Calculated properties

Task: estimate the diffusion Monte Carlo on cohesion (with LDA's fixed nodes, against r2SCAN+rVV10) result for antiperovskite Mg3AsN in Pm-3m, #221.
Answer: diffusion Monte Carlo correction to the cohesive energy -0.27 eV atom⁻¹